Simulation summary

Rb3Ca2Br3Cl4 (space group Immm) / r²SCAN+SOC / valence spin splitting: 0.00 meV / valence spin splitting coefficient α: 0.00 eV Å / conduction spin splitting: 0.00 meV / conduction spin splitting coefficient α: 0.00 eV Å
orthorhombic Rh$_{3}$In$_{2}$Sb (space group Cmcm) / r2SCAN meta-GGA / plasma frequency: 4.23 eV / rms Fermi velocity: 6.40 ×10⁵ m/s / resistivity times mean free path: 18.3 ×10⁻¹⁶ Ω m² / lowest plasma frequency: 2.98 eV / highest plasma frequency: 4.76 eV / resistivity times mean free path along best axis: 14.6 ×10⁻¹⁶ Ω m²
monoclinic Sr$_{3}$CeTh$_{2}$As$_{6}$ (space group C2/m) / r²SCAN+rVV10 / field gradient Vzz (Th): 7.44 ×10²¹ V/m² / field gradient's asymmetry (Th): 0.00 / quadrupole coupling size (Th): 559 MHz / highest NQR line (Th): 168 MHz
rhombohedral Ba$_{3}$ZnO$_{4}$ (space group R$\bar{3}$c) / DFT (PBEsol) / hole mass (harmonic mean over directions): 0.990 m_e / shear modulus (Hill average): 34.21 GPa / Young's modulus (Hill average): 89.66 GPa / elastic constant C11: 141.0 GPa / elastic constant C12: 61.33 GPa / elastic constant C13: 52.59 GPa